Calculated properties

Formula & Space group & Functional & Result \\
\hline
La$_5$Sc$_4$Ge$_4$ & I4/m & r²SCAN & product of resistivity and electron mean free path along the least favourable axis 72.0 ×10⁻¹⁶ Ω m²; degree of transport spin polarisation 38 % \\
Zr$_2$ON$_2$ & P1 & r2SCAN shifted to the HSE06 gap & static refractive index n(0) 2.57; optical dielectric constant 6.61; index of refraction at 589 nm 2.70; optical anisotropy Δn in the long-wavelength limit 0.043; birefringence (λ = 589 nm) 0.054; Abbe value 15 \\
BaInAlTe$_4$ & P4/nbm & r2SCAN+rVV10 & rms vibrational amplitude of barium in the c direction at 298 K 0.160 Å; r.m.s. amplitude of thermal vibration of Ba transverse to the c-axis at T = 298 K 0.122 Å; rms vibrational amplitude of indium in the c direction at 298 K 0.098 Å; r.m.s. amplitude of thermal vibration of In transverse to the c-axis at T = 298 K 0.142 Å; rms vibrational amplitude of aluminum in the c direction at 298 K 0.109 Å; r.m.s. amplitude of thermal vibration of Al transverse to the c-axis at T = 298 K 0.129 Å \\
CuCN2 & Cmcm & r²SCAN & electron effective mass parallel to the layers 0.52 m_e; electron density-of-states effective mass 5.7 m_e; electron effective density of states (Nc) at 300 K 3.4e+20 per cm³; E(next same-spin CB) − E(lowest CB) 0.00 eV; effective hole mass 0.31 m_e; hole effective mass parallel to the layers 0.20 m_e \\
Sc$_3$Zn$_9$Ga$_2$ & Immm & r²SCAN & width of the hyperbolic frequency range 0.00 eV; mean ε2 over 800–2500 nm (interband only, no Drude term) 44 \\
Bi$_2$SeCl$_2$ & C2/m & r2SCAN shifted to the HSE06 gap + SOC & static refractive index n(0) 4.06; optical dielectric constant 16.5; index of refraction at 589 nm 3.09; optical anisotropy Δn in the long-wavelength limit 2.074; birefringence (λ = 589 nm) 0.551; direct optical absorption onset E$_{onset}$ at 1 μm⁻¹ 0.41 eV \\
Zr2CuGe2 & C2/m & r²SCAN & mass density 7.55 g/cm³; energy relative to competing phases 13 meV/atom; cohesion energy 5.32 eV atom⁻¹; DOS(E$_F$) 0.43 per eV per atom \\
HgPuBr$_6$ & C2/m & r2SCAN+rVV10 & mean atomic volume 32.5 Å³ per atom \\